CaMnSb3 (Pbcm) by DFT (r2SCAN) -> Ca 3d contribution to N(E_F) in states per eV per Ca atom 0.22, Mn 3d contribution to N(E_F) in states per eV per Mn atom 0.17, Sb 5s contribution to N(E_F) in states per eV per Sb atom 0.015, Sb 5p contribution to N(E_F) in states per eV per Sb atom 0.22
CuInSeS (I212121) by DFT (r2SCAN) -> n-type DOS effective mass 0.054 mₑ, effective conduction band density of states (300 K) 3.1e+17 cm^-3, energy distance from the lowest conduction band to the next 1.88 eV, effective mass of a hole (m*_h) 0.90 mₑ, hole density-of-states effective mass 1.3 mₑ, effective valence band density of states (300 K) 3.8e+19 cm^-3
FeIn2Te4 (I-42m) by r²SCAN+rVV10 -> enthalpy of formation -0.3 eV atom⁻¹
GaZn2AlSr (Imm2) by DFT (r2SCAN) -> density ρ 5.169 g/cm³, average nearest-neighbor distance ⟨d_NN⟩ 2.718 angstrom, lattice parameter a 4.259 angstrom, lattice constant b 4.278 angstrom, cell parameter along the c axis 11.11 angstrom, ⟨d_NN⟩ (Al site, 4-fold coordination) 2.608 angstrom
HfSn5Se12 (C2) by DFT (r2SCAN) -> bulk elastic modulus 10 GPa
sulvanite-type NbCu3Se4 by DFT (r2SCAN) -> mean atomic volume 23 Å3/atom
Cr2Zr(0 1 0) surface (Cmcm), terminated by Cr over 2 Zr by DFT (r2SCAN) -> average surface stress (f_xx + f_yy)/2 (positive in tension) 0.5 N/m
NaBiHf2O6 (R3), +3% uniaxial strain along [11-20], other dimensions held by DFT (PBEsol) -> lowest zone-center optical phonon frequency (negative if imaginary) 87.93 cm-1, relative permittivity ε_r (electronic contribution, averaged over directions) 5.033, n_∞ (orientational average) 2.244